Sr₂H₂O₂ClBr (P3m1) by hybrid DFT (HSE06) -> lowest q = 0 optical phonon frequency ν_opt (minus sign if imaginary) 39.49 cm⁻¹
Cs4B6Bi3Sb8 (F23), temperature: 300 by DFT (r2SCAN) -> four-phonon scattering rate of heat-carrying phonons normalized to their total rate at room temperature (Boltzmann equation, r2SCAN functional) 10.0 %, phonon MFP at 50% of cumulative κL at room temperature from the Boltzmann transport equation with r2SCAN 16.5 nm
Sr₂AgF₈ (Immm) by DFT (r2SCAN) -> Ag–F nearest-neighbor distance 1.94 angstrom, shortest F–F bond length 1.99 angstrom, Sr–F nearest-neighbor distance 2.53 angstrom
Ca₂RhPd (P4/mmm) by DFT (r2SCAN) -> per-atom electron population of the occupied Rh(4d) states 9.0, occupied Rh 4d band centre relative to EF -1.49 eV, per-atom electron population of the occupied Pd(4d) states 9.7, occupied Pd 4d band centre relative to EF -2.83 eV